DFT results

1. PtTaS₃Se (Pm, No. 6): DFT-LDA unit cell volume (6 atoms) 113.0 Å³
2. AgCu7O4 (P2/m): MACE-MPA-0 (machine-learned potential) cell volume V (12 atoms) 165.5 Å³, volume per atom 13.79 Å³
3. BiSbSe3 (R3m): PET-OMAD-S+D3(BJ) (machine-learned potential) conventional cell volume (hexagonal axes, 15 atoms) 385.2 Å³, volume per atom 25.68 Å³
4. ordered CsPbI₁.₅ClBr₀.₅ (Amm2, No. 38): r²SCAN unit cell volume (20 atoms) 857.0 Å³, volume per atom 42.85 Å³
5. AuCuK₂Cl₆ (I4/mmm, No. 139): DFT-LDA unit-cell volume 461.8 Å³, number of formula units Z 2, volume per atom 23.09 Å³
6. Mg3ZnO4 (Pm-3m): r²SCAN cell volume 75.29 Å³, number of formula units Z 1, volume per atom 9.412 Å³
7. Ru₂C (Pnnm, No. 58): r²SCAN+rVV10 unit cell volume (Z = 2) 67.50 Å³
8. V₂Ta₂NiCo₆ (P3m1, No. 156): MACE-MPA-0 (machine-learned potential) cell volume 139.2 Å³, number of atoms in the cell 11
9. Fe(SO4)F (C2/c): r²SCAN+U cell volume (28 atoms) 332.1 Å³
10. SnSiGe₂ (P-4m2, No. 115): LAK conventional cell volume 103.9 Å³, number of formula units Z 1
11. HgNiO2 (R-3m): r²SCAN+U unit cell volume (hexagonal axes) 155.3 Å³, number of atoms in the cell 12
12. Cu₂GdLa₃O₈ (P4mm, No. 99): r²SCAN unit cell volume 195.3 Å³, number of atoms in the cell 14
13. Hg₂ZnS₂Se (C2, No. 5): PET-OMAD-S (machine-learned potential) cell volume V (Z = 2) 267.3 Å³
14. rutile-type tungsten dioxide: GGA-PBEsol conventional cell volume 65.58 Å³, number of formula units Z 2, volume per atom 10.93 Å³
15. NiSe (nickel(II) selenide) (F-43m, No. 216): PET-OMat-S (machine-learned potential) volume of the conventional unit cell 150.7 Å³, number of formula units Z 4
16. Ti₃SiS₈ (C2/m, No. 12): GFN1-xTB (tight binding) unit cell volume 403.8 Å³, number of formula units Z 2, volume per atom 16.83 Å³